monoclinic Mg$_3$As$_2$O$_8$ (space group #14) was studied in r²SCAN, where its Cv (T = 50 K) equals 27 J/(mol K), its Cv (T = 100 K) equals 84 J/(mol K), its Cv (T = 200 K) equals 177 J/(mol K), its Cv (T = 298 K) equals 229 J/(mol K), its Cv (T = 600 K) equals 291 J/(mol K) and its Cv (T = 1000 K) equals 311 J/(mol K). When Mg3As2O8 (phase not stated) is measured, the heat capacity is 236.31 J/(mol K) (single crystal, 298.15 K).
Sc4Ru2RhGa (space group R-3m) was studied in r²SCAN, where its distance to the convex hull equals 27 meV atom⁻¹, its crystal binding energy relative to isolated atoms equals 5.38 eV per atom, its electronic density of states at the Fermi level N(E$_F$) equals 0.61 per eV per atom, its Sommerfeld parameter γ from the bare DOS at E$_F$ equals 11.44 mJ/(mol K²) and its density ρ equals 6.83 g/cm^3.
cubic PtIrNb$_6$ (space group #200) was studied in r²SCAN, where its average linear CTE at room temperature equals 5.928 ppm/°C, its macroscopic Grüneisen parameter at room temperature equals 1.719, its constant-pressure heat capacity (Cp) at room temperature equals 195.76 J/(mol K) and its standard entropy at 298.15 K equals 274.56 J/(mol K).
Within r²SCAN, orthorhombic GaRuMg (space group #38) is found to have a distance to the convex hull of 34 meV atom⁻¹, a crystal binding energy relative to isolated atoms of 3.88 eV per atom, an electronic density of states at the Fermi level N(E$_F$) of 0.32 per eV per atom, a Sommerfeld parameter γ from the bare DOS at E$_F$ of 2.28 mJ/(mol K²) and a density ρ of 7.31 g/cm^3.
amorphous 59ZrO$_2$–41SiO$_2$ (mol%) was studied in r2SCAN+rVV10 (remark: a learned potential made the glass), where its phonon contribution to the entropy at room temperature equals 2.04 k_B per atom and its zero-point energy (ZPE) equals 82.7 meV atom⁻¹.
monoclinic Zn$_2$Cu$_4$Hf$_3$ (space group #12) was studied in r²SCAN, where its distance to the convex hull equals 58 meV atom⁻¹, its crystal binding energy relative to isolated atoms equals 4.35 eV per atom, its electronic density of states at the Fermi level N(E$_F$) equals 0.64 per eV per atom, its Sommerfeld parameter γ from the bare DOS at E$_F$ equals 13.68 mJ/(mol K²), its density ρ equals 11.1 g/cm^3 and its spin-orbit-corrected formation energy per atom equals -0.171 eV per atom.
TiCo5 (space group Cm) was studied in PBEsol+DMFT, where its electronic specific-heat coefficient γ equals 53.718 mJ/(mol K²).
Within r²SCAN, orthorhombic Sn$_4$InLa$_3$ (space group #42) is found to have a distance to the convex hull of 0.0 meV atom⁻¹, a crystal binding energy relative to isolated atoms of 4.23 eV per atom, an electronic density of states at the Fermi level N(E$_F$) of 0.17 per eV per atom, a Sommerfeld parameter γ from the bare DOS at E$_F$ of 3.20 mJ/(mol K²), a density ρ of 7.04 g/cm^3 and a spin-orbit-corrected formation energy per atom of -0.829 eV per atom.
Within r2SCAN+rVV10, amorphous 50.4Al$_2$O$_3$–49.6HfO$_2$ (mol%) (remark: a learned potential made the glass) is found to have a phonon contribution to the entropy at room temperature of 1.89 k_B per atom and a zero-point energy (ZPE) of 82.6 meV atom⁻¹.
Within r²SCAN, WMoC2 (space group Pmm2) is found to have a distance to the convex hull of 1 meV atom⁻¹, a crystal binding energy relative to isolated atoms of 7.37 eV per atom, an electronic density of states at the Fermi level N(E$_F$) of 0.17 per eV per atom, a Sommerfeld parameter γ from the bare DOS at E$_F$ of 1.64 mJ/(mol K²), a density ρ of 12.15 g/cm^3 and a spin-orbit-corrected formation energy per atom of -0.154 eV per atom.
Within PET-MAD corrected by r2SCAN, by thermodynamic integration, alpha-MoSi$_2$ is found to have a melting temperature of 2312 K, a ΔH$_{fus}$ (DFT-corrected potential) of 164.7 kJ/mol and a solid-to-liquid volume change predicted by a DFT-corrected ML potential of 15.5 %. Measurements on MoSi2 (I4/mmm) find a melting point of 2030 °C (tetragonal).
monoclinic Pd$_2$BaS$_4$ (space group #11) was studied in r²SCAN, where its Cv (T = 50 K) equals 49.0 J/(mol K), its Cv (T = 100 K) equals 95.2 J/(mol K), its Cv (T = 200 K) equals 141.4 J/(mol K), its Cv (T = 298 K) equals 157.5 J/(mol K), its Cv (T = 600 K) equals 170.1 J/(mol K) and its Cv (T = 1000 K) equals 172.9 J/(mol K).
Within r²SCAN, Ni5In3Ge2 (space group Cmcm) is found to have a distance to the convex hull of 54 meV atom⁻¹, a crystal binding energy relative to isolated atoms of 4.01 eV per atom, an electronic density of states at the Fermi level N(E$_F$) of 0.40 per eV per atom, a Sommerfeld parameter γ from the bare DOS at E$_F$ of 9.4 mJ/(mol K²) and a density ρ of 8.85 g/cm^3.
orthorhombic ZnDyCsSe3 (space group Cmcm) was studied in r2SCAN+rVV10, where its vib. entropy (50 K) equals 43.2 J/(mol K), its vib. entropy (100 K) equals 107.4 J/(mol K), its vib. entropy (200 K) equals 196.8 J/(mol K), its vib. entropy (298 K) equals 253.8 J/(mol K), its vib. entropy (600 K) equals 356.4 J/(mol K) and its vib. entropy (1000 K) equals 432.6 J/(mol K).
tetragonal Au$_6$ScSi$_2$ (space group #123) was studied in r²SCAN, where its distance to the convex hull equals 76 meV atom⁻¹, its crystal binding energy relative to isolated atoms equals 4.02 eV per atom, its electronic density of states at the Fermi level N(E$_F$) equals 0.31 per eV per atom, its Sommerfeld parameter γ from the bare DOS at E$_F$ equals 6.48 mJ/(mol K²), its density ρ equals 13.5 g/cm^3 and its spin-orbit-corrected formation energy per atom equals -0.266 eV per atom.
IrAuZn2 (space group P4/mmm) was studied in r²SCAN, where its distance to the convex hull equals 3 meV atom⁻¹, its crystal binding energy relative to isolated atoms equals 3.62 eV per atom, its electronic density of states at the Fermi level N(E$_F$) equals 0.20 per eV per atom, its Sommerfeld parameter γ from the bare DOS at E$_F$ equals 1.92 mJ/(mol K²), its density ρ equals 14.92 g/cm^3 and its spin-orbit-corrected formation energy per atom equals -0.237 eV per atom.
Within r²SCAN, orthorhombic Ni$_5$ScB$_2$ (space group #71) is found to have a distance to the convex hull of 33 meV atom⁻¹, a crystal binding energy relative to isolated atoms of 5.40 eV per atom, an electronic density of states at the Fermi level N(E$_F$) of 0.57 per eV per atom, a Sommerfeld parameter γ from the bare DOS at E$_F$ of 10.72 mJ/(mol K²) and a density ρ of 7.18 g/cm^3.
Within PBEsol+DMFT, hexagonal VTe$_2$ (space group #186) (+2.25% (0001) biaxial strain, out-of-plane dimension fixed) is found to have an electronic specific-heat coefficient γ of 17.844 mJ/(mol K²).
Within r²SCAN, orthorhombic Ga$_2$ZnAuCu$_5$ (space group #36) is found to have a distance to the convex hull of 82 meV atom⁻¹, a crystal binding energy relative to isolated atoms of 3.40 eV per atom, an electronic density of states at the Fermi level N(E$_F$) of 0.27 per eV per atom, a Sommerfeld parameter γ from the bare DOS at E$_F$ of 5.85 mJ/(mol K²), a density ρ of 9.74 g/cm^3 and a spin-orbit-corrected formation energy per atom of -0.062 eV per atom.
VReSe4 (space group Cm) was studied in PBEsol+DMFT, where its electronic specific-heat coefficient γ equals 4.110 mJ/(mol K²).
Within r²SCAN, Er3InN (space group Pm-3m) is found to have a distance to the convex hull of 0.0 meV atom⁻¹, an electronic density of states at the Fermi level N(E$_F$) of 0.36 per eV per atom, a Sommerfeld parameter γ from the bare DOS at E$_F$ of 4.30 mJ/(mol K²) and a density ρ of 9.89 g/cm^3.
Within PBEsol+DMFT, tetragonal CdPt$_5$Co$_4$ (space group #123) is found to have an electronic specific-heat coefficient γ of 187.0 mJ/(mol K²).
Within r²SCAN, monoclinic Ga$_2$Mg$_3$La (space group #12) is found to have a distance to the convex hull of 25 meV atom⁻¹, a crystal binding energy relative to isolated atoms of 2.87 eV per atom, an electronic density of states at the Fermi level N(E$_F$) of 0.33 per eV per atom, a Sommerfeld parameter γ from the bare DOS at E$_F$ of 4.68 mJ/(mol K²) and a density ρ of 4.24 g/cm^3.
Within r²SCAN, Sc7Co2S2 (space group Imm2) is found to have a distance to the convex hull of 15 meV atom⁻¹, a crystal binding energy relative to isolated atoms of 4.82 eV per atom, an electronic density of states at the Fermi level N(E$_F$) of 0.58 per eV per atom, a Sommerfeld parameter γ from the bare DOS at E$_F$ of 15.2 mJ/(mol K²) and a density ρ of 4.07 g/cm^3.